crystal & symmetry & functional & result \\
\hline
Co$_2$Fe$_3$NbP$_6$O$_{24}$ & No. 146 & r²SCAN+U & Pugh's ductility index (B/G) 2.49; longitudinal speed of sound 7.74 km/s; speed of sound (transverse waves) 3.96 km/s; average speed of sound 4.43 km/s; Debye temperature 573 K; minimal lattice thermal conductivity (k$_{min}$) 1.6 W/m-K \\
CsCl-type ZnSc & - & PBEsol & mean surface energy of the equilibrium morphology 1.524 J/m2; dominant facet family's share of the equilibrium crystal shape (ECS) area 59 %; flatness of the Wulff construction 1; elongation of the Wulff polyhedron 1; sphericity of the Wulff shape 0.96; formation energy of a 5 nm nanoparticle -0.172 eV/atom \\